DFT results

With r²SCAN+rVV10, we obtain for SnGa2MgAs4 (I-42m) a mean electron mass of 0.07 m_e.